Calculated properties

tetragonal Pb₄Se₃S (space group No. 123)
functional: hybrid DFT (HSE06)
computed band gap: 0.68 eV

D8₈ Mn₅Si₃
functional: DFT (r2SCAN)
computed band gap: 0.00 eV
lab value: band gap = 0 eV (metallic, no gap)